r2SCAN meta-GGA predicts that TmPt2Sn in P63/mmc has a cell volume V (Z = 2) of 157.2 Å³.
MACE-MPA-0 (machine-learned potential) predicts that hexagonal SrZnSi in No. 187 has a unit cell volume of 73.03 Å³, a number of atoms in the cell of 3 and a volume per atom of 24.34 Å³.
DFT (PBEsol) gives Rb2KTlI4 in P2/m a conventional cell volume (8 atoms) of 360.8 Å³ and a volume per atom of 45.10 Å³.
MACE-MPA-0 (machine-learned potential) gives tetragonal ordered Ba₀.₅Ca₀.₅TiO₃ in No. 121 a cell volume V (20 atoms) of 247.8 Å³.
r2SCAN+U+rVV10 predicts that FeO in P-1 has a unit-cell volume (Z = 12) of 244.1 Å³.
HSE06 hybrid DFT predicts that tetragonal NiSe in No. 131 has a unit-cell volume (Z = 2) of 74.84 Å³.
DFT (PBE) predicts that trigonal KSb(BF₄)F₃ in No. 143 has a unit-cell volume of 207.1 Å³ and a number of atoms in the cell of 10.
PET-MAD-S 1.6 (machine-learned potential) predicts that monoclinic TiVSi₄ in No. 11 has a unit cell volume of 160.4 Å³ and a number of formula units Z of 2.